First-principles data

| Crystal | Symmetry | System | Theory | Density of states N(E) averaged over approximately EF ± 0.4 eV [states/eV per atom] |
|---|---|---|---|---|
| In6 Pd6 Sr1 | C2/m | V_In⁰ (site 1 of 3), periodic cell with 26 atoms | GGA-PBEsol | 0.429 |
| Au3 Ga1 Mg4 | P4/mmm | Au_Ga⁰, periodic cell with 32 atoms | r2SCAN+SOC | 0.256 |